DFT results

- CdZnOS (space group P4/nmm): DFT (LDA) density of states within about 0.2 eV of the Fermi level 0.218 states/eV per atom
- rhombohedral PdSrF6 (space group #148): DFT-r2SCAN highest polar longitudinal frequency 653 cm-1
- monoclinic NbCuO3 (space group #12), (001) facet, half a layer of Cu termination above O: DFT-r2SCAN tensile surface stress averaged over directions 1.0 N/m
- triclinic MnHg2RbBr8 (space group #2): r2SCAN+U+rVV10 formation energy -0.89 eV/atom
- tetragonal Ru2WV3 (space group #123): DFT-r2SCAN volume 13.7 Å³/atom
- defect chalcopyrite manganese gallium selenide, -3.6% (001) biaxial strain: mBJ magnetic moment 0.71 μB/atom
- orthorhombic In20La11SbO48 (space group #22): DFT-HSE06 magnetic moment 0.00 μB/atom
- Ba2ZrSnO6 (space group Fm-3m), holes: HSE06 + spin-orbit coupling Seebeck coefficient at 300 K (doping 1e+18 per cm³) 734 μV/K, Seebeck coefficient at 300 K (doping 1e+19 per cm³) 536 μV/K, Seebeck coefficient at 300 K (doping 1e+20 per cm³) 340 μV/K, Seebeck coefficient at 300 K (doping 1e+21 per cm³) 155 μV/K
- MnSnS4 (space group P2/m): DFT-HSE06 electronic permittivity 9.64, refractive index 3.11, birefringence 1.342, reflectance below the gap 0.263, electronic polarisability 22.4 Å³ per formula unit
- Pb2ZrF8 (space group Pnma): r2SCAN shifted to the HSE06 gap onset of direct absorption at 1 per μm 7.00 eV, calculated onset above band gap 0.01 eV, onset of direct absorption at 10 per μm 7.01 eV, direct absorption at 589 nm 0.00 per μm, efficiency of an ideal solar cell 0.5 μm thick by direct absorption 0.0 %
- HgInBr (space group F-43m): vdW-DF2 (remark: without LO-TO splitting) highest zone-center phonon 57 cm-1
- cubic CdSe(111)A/GeSb2Te4(0001) heterojunction: r2SCAN+rVV10 with HSE06 band edges valence offset (film less substrate) -0.45 eV